When ZnPt2RhO6 (Cmmm) is calculated with r2SCAN, the energy of formation is -0.86 eV/atom.
We ran r2SCAN+rVV10 on monoclinic platinum gallium tantalum telluride PtGaTaTe5 (P2_1/m) (ISPIN = 1) and found that its energy of formation is -0.35 eV/atom.
When monoclinic Al2GeO7Sr2 (P2_1) is calculated with r2SCAN (remark: signs depend on the cell's orientation), the piezoelectric stress coefficient (e34) is -0.01 C/m² and the piezoelectric stress coefficient (e36) is 0.29 C/m².
We ran r2SCAN+rVV10 on ScF3(100) covered by HoAs(100) and found that its shortest distance across is 2.24 Å and its interface dipole is 0.07 eV.
When orthorhombic Sr3Au6Sn5 intermetallic (Pmmn) is calculated with r2SCAN, the mean Bader basin volume (Sr) is 19.1 Å³, the mean Bader basin volume (Au) is 26.6 Å³ and the mean Bader basin volume (Sn) is 24.7 Å³.
We ran LDA on rhombohedral Sb2Te3 (R-3m) (+1.2% shear strain between [11-20] and [0001]) and found that its lowest optical phonon at the zone centre (negative if imaginary) is 53.35 cm⁻¹.
We ran HSE06+D3 on spinel MnFe2O4 (Fd-3m) (remark: D3 may have made this false) and found that its bulk modulus is 182 GPa. In the lab, it shows a bulk modulus of 185 GPa (spinel).
We ran HSE06 with spin–orbit coupling on monoclinic barium bismuth sulfide Ba2Bi2S5 (C2/m) and found that its undoped conductivity over relaxation time (600 K) is 3.9e-05 ×10¹⁸ per Ω m s and its undoped conductivity over relaxation time (900 K) is 0.0048 ×10¹⁸ per Ω m s.
We ran HSE06@PBE on monoclinic lead bismuth tantalum oxide Pb2BiTaO6 (C2/m) (-3% (100) biaxial strain, out-of-plane dimension fixed) and found that its calculated band gap is 2.52 eV.
We ran r2SCAN+U+rVV10 on trigonal thallium manganese plutonium chloride TlMnPuCl6 (P-31c) and found that its energy above hull is 62 meV/atom, its density is 4.37 g/cm³ and its formation energy with spin-orbit coupling is -1.808 eV/atom.
We ran r2SCAN+rVV10 on monoclinic cesium scandium neptunium telluride Cs3Sc2NpTe6 (C2/m) and found that its mean electron mass is 0.66 m_e.
When ScWP2 (P-1) is calculated with r2SCAN+rVV10, the net moment is 0.00 μB/atom.
We ran r2SCAN on orthorhombic barium gold antimonide BaAu10Sb (Pmmm) and found that its resistivity times mean free path along worst axis is 25.2 ×10⁻¹⁶ Ω m².
When tetragonal Pd5AgZn4 intermetallic (P4/mmm) is calculated with r2SCAN, the elastic constant (C11) is 223 GPa, the elastic constant (C12) is 103 GPa, the elastic constant (C13) is 141 GPa, the elastic constant (C33) is 177 GPa, the elastic constant (C44) is 82.3 GPa and the elastic constant (C66) is 58.3 GPa.
We ran r2SCAN on orthorhombic Bi2Se3 (Pnma) (+0.75% shear strain between [010] and [001]) and found that its mean distance to the nearest neighbour is 2.768 Å, its shortest distance from Se to its first shell of neighbours is 2.714 Å and its longest distance from Se to its first shell of neighbours is 3.227 Å.
When monoclinic potassium copper oxide K6Cu2O5 (C2/m) is calculated with r2SCAN shifted to the HSE06 gap, the refractive index at 589 nm (at 43° from c) is 1.65, the refractive index at 589 nm (along b) is 1.75 and the refractive index at 589 nm (at 40° from a) is 2.04.
We ran r2SCAN on tetragonal La2NiGa7 intermetallic (P-4m2) and found that its unscreened plasma energy of free electrons is 3.35 eV, its least unscreened plasma energy over polarisations is 2.35 eV, its lowest plasmon is 13.75 eV, its plasmonic quality −ε1/ε2 at 633 nm is 0.23, its sunlight absorbed by an opaque piece is 38 % and its daylight through a 10 nm film is 19 %.
We ran r2SCAN on trigonal Ba3O9ScTe2 (P-3m1) and found that its states at the Fermi level per eV per atom of its element (Ba 5d) is 0.003, its states at the Fermi level per eV per atom of its element (Sc 3d) is 0.11, its states at the Fermi level per eV per atom of its element (Te 5s) is 0.23, its states at the Fermi level per eV per atom of its element (Te 5p) is 0.062 and its states at the Fermi level per eV per atom of its element (O 2p) is 0.10.
When substitutional O on the F site (O_F) (site 4 of 5) in monoclinic sodium zirconium vanadium fluoride NaZr2VF11 (C2/m) (sublattice concentration 1/22) is calculated with PBEsol, the net spin moment of the cell is 5 μB and the largest spin moment on one atom is 2.004 μB.
We ran r2SCAN+rVV10 on orthorhombic GeRb2Sb2 (Ibam) and found that its mean Bader basin volume (Rb) is 32.6 Å³, its mean Bader basin volume (Ge) is 22.7 Å³ and its mean Bader basin volume (Sb) is 54.7 Å³.
When Rh2Pd3Pt3 (Pmmm) is calculated with r2SCAN, the calculated band gap with spin-orbit coupling is 0.00 eV.
When tetragonal MgMnRu4Ga2 intermetallic (P4/mmm) is calculated with r2SCAN (remark: metallic, and in good metals electrons carry most of the heat), the bulk over shear modulus is 1.89, the longitudinal sound speed is 5.93 km/s, the transverse sound speed is 3.30 km/s, the mean sound speed is 3.68 km/s, the Debye temperature is 459 K and the minimum lattice thermal conductivity is 1.2 W/(m K).
When LiV2O4 (Fd-3m) is calculated with r2SCAN, the net moment is 0.43 μB/atom.
We ran Hartree-Fock on cubic lithium scandium nickel silicide LiScNiSi (F-43m) ((001) plane strained biaxially by +1.2%) and found that its calculated band gap is 3.49 eV.